DFT results

Within r2SCAN with HSE06 band edges, the Fe_Ga defect in monoclinic gallium(III) selenide (site 4a at 0.03 0.25 0.5) is found to have an acceptor ionization energy (-/0) of 1.07 eV and a transition level ε(-/0) measured down from the CBM of 1.04 eV.
The Zn_i defect in 2H-tungsten disulfide (P63/mmc) was studied in HSE06 hybrid DFT (remark: further charges may be stable), where its transition level ε(+/2+) measured from the VBM equals 0.59 eV, its transition level ε(+/2+) measured down from the CBM equals 1.00 eV, its transition level ε(0/+) measured from the VBM equals 0.97 eV and its donor ionization energy (0/+) equals 0.61 eV.
The V_Cl defect in C11H16Cl3N5Pd (P-1) (site 2i at 0.33 0.46 0.28) was studied in r2SCAN+rVV10 with HSE06 band edges, where its transition level ε(0/+) measured from the VBM equals 1.33 eV, its donor ionization energy (0/+) equals 2.54 eV, its acceptor ionization energy (-/0) equals 2.39 eV and its transition level ε(-/0) measured down from the CBM equals 1.48 eV.
The H_i defect in sodium barium tantalum oxide (NaBa3TaO6) (R-3c) was studied in HSE06 hybrid DFT, where its transition level ε(-/+) measured from the VBM equals 3.36 eV and its transition level ε(-/+) measured down from the CBM equals 1.56 eV.
The Mo_Si defect in sinoite (disilicon dinitride oxide) was studied in r2SCAN with HSE06 band edges (remark: further charges may be stable), where its transition level ε(+/2+) measured from the VBM equals 1.15 eV, its transition level ε(+/2+) measured down from the CBM equals 5.46 eV, its transition level ε(0/+) measured from the VBM equals 2.53 eV, its donor ionization energy (0/+) equals 4.08 eV, its transition level ε(2-/0) measured from the VBM equals 5.17 eV and its transition level ε(2-/0) measured down from the CBM equals 1.43 eV.
Within r2SCAN+rVV10 with HSE06 band edges, the Er_Cd defect in ordered Mg0.5Cd0.5GeAs2 (I-4) (remark: 4f levels left out) is found to have a transition level ε(0/+) measured from the VBM of 1.10 eV and a donor ionization energy (0/+) of 0.01 eV.
Within HSE06 hybrid DFT, the V_Ba defect in barium palladium sulfide (BaPdS2) (Cmcm) is found to have a transition level ε(2-/0) measured from the VBM of 0.61 eV and a transition level ε(2-/0) measured down from the CBM of 0.59 eV.
Within r2SCAN with HSE06 band edges, interstitial H in Ca3B2N4 (Pnnm) is found to have a transition level ε(-/+) measured from the VBM of 2.44 eV and a transition level ε(-/+) measured down from the CBM of 1.13 eV.
Within HSE06 hybrid DFT, the V_Se defect in ordered Mg0.5Cd0.5Se (P3m1) (site 1a at 0 0 0.63) is found to have a transition level ε(0/2+) measured from the VBM of 1.25 eV and a transition level ε(0/2+) measured down from the CBM of 1.12 eV.
Within r2SCAN with HSE06 band edges, the Cu_i defect in rubidium magnesium hydride (Rb4Mg3H10) (Cmce) (remark: further charges may be stable) is found to have a transition level ε(+/3+) measured from the VBM of 0.64 eV, a transition level ε(+/3+) measured down from the CBM of 3.83 eV, a transition level ε(0/+) measured from the VBM of 3.46 eV, a donor ionization energy (0/+) of 1.00 eV, an acceptor ionization energy (-/0) of 3.58 eV and a transition level ε(-/0) measured down from the CBM of 0.88 eV.
The F_O defect in titanium tin oxide (Ti2SnO6) (P-31m) was studied in HSE06 hybrid DFT, where its transition level ε(0/+) measured from the VBM equals 3.47 eV and its donor ionization energy (0/+) equals 0.00 eV.
Within DD-RSH-CAM, the Al_Zn defect in kesterite Ag2ZnSiSe4 is found to have a transition level ε(0/+) measured from the VBM of 2.44 eV and a donor ionization energy (0/+) of 0.02 eV.
Within r2SCAN meta-GGA, F on C's site next to P on C's site in 4H-SiC (P63mc) is found to have a transition level ε(+/2+) measured from the VBM of 1.92 eV and a transition level ε(0/+) measured from the VBM of 2.17 eV.
Within HSE06 hybrid DFT, Tm on Zn's site in MgZnO2 (P3m1) (remark: 4f levels left out) is found to have a transition level ε(0/+) measured from the VBM of 3.46 eV and a donor ionization energy (0/+) of 0.08 eV.
Si on Ga's site in CuHg2GaS4 (I-4) was studied in HSE06 hybrid DFT, where its transition level ε(0/+) measured from the VBM equals 0.98 eV and its donor ionization energy (0/+) equals 0.00 eV.
Within r2SCAN with HSE06 band edges, the Fe_i defect in bixbyite dysprosia (remark: further charges may be stable; 4f levels left out) is found to have a transition level ε(3+/4+) measured from the VBM of 0.57 eV, a transition level ε(3+/4+) measured down from the CBM of 4.91 eV, a transition level ε(2+/3+) measured from the VBM of 1.60 eV, a transition level ε(2+/3+) measured down from the CBM of 3.88 eV, a transition level ε(+/2+) measured from the VBM of 2.81 eV and a transition level ε(+/2+) measured down from the CBM of 2.67 eV.
The V_O defect in ordered Hf0.5Ti0.5O2 (I-4m2) (site 4e at 0 0 0.21) was studied in DD-RSH-CAM (remark: further charges may be stable; By its imaginary polar vibration the perfect crystal would distort at 0 K, and these numbers are for the undistorted form), where its transition level ε(+/2+) measured from the VBM equals 3.86 eV.
The Zn_Al–Cu_i pair in corundum (aluminum oxide) was studied in r2SCAN meta-GGA (remark: Zn_Al–Cu_i(+2) can rearrange into a lower defect; Zn_Al–Cu_i can rearrange into a lower defect), where its transition level ε(+/2+) measured from the VBM equals 0.87 eV.
Sb on Sn's site in half-Heusler ZrNiSn (F-43m) was studied in HSE06 hybrid DFT (remark: further charges may be stable), where its transition level ε(0/+) measured from the VBM equals 0.57 eV and its donor ionization energy (0/+) equals 0.01 eV.
Within r2SCAN+rVV10 with HSE06 band edges, the Fe_Sc defect in scandium(III) telluride (Fddd) (site 16g at 0.12 0.12 0.04) is found to have an acceptor ionization energy (-/0) of 0.17 eV and a transition level ε(-/0) measured down from the CBM of 0.43 eV.
Within PBE0, the Al_Ge–Al_Ge pair in α-quartz germania is found to have a transition level ε(2-/-) measured from the VBM of 3.48 eV.
Within HSE06 hybrid DFT, the C_O defect in lanthanum selenite (Pnma) (site 8d at 0.06 0.66 0.76) is found to have a transition level ε(2+/4+) measured from the VBM of 1.31 eV, a transition level ε(2+/4+) measured down from the CBM of 3.74 eV, a transition level ε(+/2+) measured from the VBM of 1.70 eV, a transition level ε(+/2+) measured down from the CBM of 3.35 eV, a transition level ε(0/+) measured from the VBM of 2.24 eV and a donor ionization energy (0/+) of 2.81 eV.
Within r2SCAN with HSE06 band edges, the Zn_i defect in wurtzite zinc oxide (remark: further charges may be stable) is found to have a transition level ε(+/2+) measured from the VBM of 2.40 eV, a transition level ε(+/2+) measured down from the CBM of 0.13 eV and a donor ionization energy (0/+) of 0.03 eV.
The V_Sr defect in strontium silver phosphide (SrAgP) (P63/mmc) was studied in HSE06 hybrid DFT, where its acceptor ionization energy (-/0) equals 0.00 eV, its transition level ε(-/0) measured down from the CBM equals 0.89 eV, its transition level ε(2-/-) measured from the VBM equals 0.02 eV and its transition level ε(2-/-) measured down from the CBM equals 0.86 eV.